DFT results

1. V-Rh compound V5Rh3 in P-4m2, (111) facet: r²SCAN γ_surf 2.7 J/m²